DFT results

Crystal & Space group & Theory & Remark & Result \\
\hline
NiAl3 & R-3m & EAM (force field) & doubtful: it relaxed to a cell whose proportions differ from the given one's by over 8% & cell volume V (hexagonal axes, Z = 3) 184.2 Å³; volume per atom 15.35 Å³ \\
In2B2N3As & Cm & rev-vdW-DF2 & - & cell volume 208.9 Å³; number of atoms in the cell 16; volume per atom 13.05 Å³ \\
Sc3NbN4 & P63/mmc & r²SCAN & - & unit cell volume (Z = 2) 176.6 Å³ \\
SnSi7C8 & F-43m & MACE-MPA-0 (machine-learned potential) & - & volume of the unit cell (64 atoms) 714.6 Å³; volume per atom 11.17 Å³ \\
In8P7As & R3 & PET-MAD-S 1.6 (machine-learned potential) & - & cell volume V (hexagonal axes) 1152 Å³; number of formula units Z 3 \\
Sc2Se2Te & Immm & LDA & - & unit-cell volume (Z = 2) 251.2 Å³ \\
Bi2SiO5 & Cmc21 & r²SCAN & - & cell volume V (32 atoms) 447.0 Å³ \\
V2CoOs & P4/mmm & r²SCAN & - & unit cell volume (4 atoms) 51.36 Å³ \\